First-principles data

Q: What does r²SCAN+U shifted to the HSE06 gap give for CuFe$_{3}$(PO$_{4}$)$_{4}$ in Pm?
A: The refractive index at 589 nm (along b) is 1.78, the refractive index at 589 nm (at 24° from a) is 1.86 and the refractive index at 589 nm (at 27° from c) is 2.59.

Task: estimate the r²SCAN shifted to the HSE06 gap+SOC result for CaPb$_{2}$SnBr$_{8}$ in P2/m.
Answer: refractive index at long wavelengths 2.17, electronic permittivity 4.73, refractive index at 589 nm 2.33, birefringence at long wavelengths 0.030, birefringence at 589 nm 0.046 and Abbe number 8.1

Task: estimate the HSE06 result for Y$_{2}$Fe$_{2}$In in Cmmm (under biaxial strain of -0.8% in the (010) plane).
Answer: calculated band gap 0.00 eV

Q: What does r2SCAN give for Sr2MgPt4Ge3 in P-4m2?
A: The unscreened plasma energy of free electrons is 4.39 eV, the least unscreened plasma energy over polarisations is 3.66 eV, the lowest plasmon is 14.11 eV, the plasmonic quality −ε1/ε2 at 633 nm is 0.64, the sunlight absorbed by an opaque piece is 39 % and the daylight through a 10 nm film is 43 %.

Task: estimate the r2SCAN result for CaScIn$_{2}$ in P4/mmm.
Answer: volume 24.7 Å³/atom

Q: What does HSE06 give for Al3PAs2 in I-4m2?
A: The lowest optical phonon at the zone centre (negative if imaginary) is 99.20 cm⁻¹.

Q: What does r²SCAN+rVV10 give for Rb3Np3ZrSe8 in R-3m?
A: The sizes of spin moments (with spin-orbit coupling, Np) is 3.55 μB and the net spin moment (with spin-orbit coupling) is 11.61 μB per formula unit.

Q: What does r2SCAN give for Ti$_{2}$VNi$_{3}$ in R$\bar{3}$m (using the Zr$_{2}$VNi$_{3}$ cell parameters)?
A: The density of states within about 0.2 eV of the Fermi level is 1.387 states/eV per atom.

Q: What does r2SCAN give for Na$_{2}$PuO$_{2}$Cl$_{4}$ in C2/m?
A: The volume is 23.3 Å³/atom.

Task: estimate the HSE06 result for Rb2LaBiS4 in P2/m.
Answer: volume 29.7 Å³/atom

Q: What does r²SCAN+rVV10 give for K$_{2}$CuVTe$_{4}$ in Fddd?
A: The field gradient Vzz (Te) is -9.85 ×10²¹ V/m² and the field gradient's asymmetry (Te) is 0.83.

Task: estimate the HSE06+SOC result for Ag$_{3}$O in P$\bar{3}$1m.
Answer: undoped conductivity over relaxation time (a, 300 K) 2.5 ×10¹⁸ per Ω m s, undoped conductivity over relaxation time (a, 600 K) 7.6 ×10¹⁸ per Ω m s, undoped conductivity over relaxation time (a, 900 K) 14 ×10¹⁸ per Ω m s, undoped conductivity over relaxation time (c, 300 K) 3.5 ×10¹⁸ per Ω m s, undoped conductivity over relaxation time (c, 600 K) 10 ×10¹⁸ per Ω m s and undoped conductivity over relaxation time (c, 900 K) 19 ×10¹⁸ per Ω m s